Calculated properties

Within GGA-PBE, ZrSiC2 (#186) is found to have a cell volume of 107.8 Å³ and a number of atoms in the cell of 8. Within r2SCAN+rVV10, MgAg2SnS4 (P-42m) is found to have a cell volume of 188.2 Å³, a number of formula units Z of 1 and a volume per atom of 23.52 Å³. Within r2SCAN+rVV10, Bi2UO6 (#164) is found to have a cell volume (9 atoms) of 123.8 Å³. Ca6Sb5P (#157) was studied in LDA, where its cell volume equals 347.1 Å³ and its number of formula units Z equals 1. Au5Sb4 (#87) was studied in r2SCAN+rVV10, where its cell volume (18 atoms) equals 435.1 Å³. Within MACE-MPA-0 (machine-learned potential), MgV5Ru6 (#71) is found to have a cell volume (24 atoms) of 328.9 Å³ and a volume per atom of 13.70 Å³. Sr2PtZn (#123) was studied in GGA-PBEsol, where its cell volume (Z = 1) equals 102.6 Å³. TiSiC2 (R3m) was studied in r²SCAN, where its cell volume (hexagonal axes, Z = 3) equals 140.7 Å³. fcc Zr was studied in rVV10, where its cell volume equals 93.96 Å³ and its number of atoms in the cell equals 4. Rb2InGe4As7 (Cm) was studied in r²SCAN, where its cell volume (28 atoms) equals 805.6 Å³ and its volume per atom equals 28.77 Å³. SnPt3Ge2 (#191) was studied in HSEsol, where its cell volume equals 109.8 Å³ and its number of formula units Z equals 1. MnCd3O4 (Pmmm) was studied in HSE12s, where its cell volume (8 atoms) equals 99.05 Å³ and its volume per atom equals 12.38 Å³.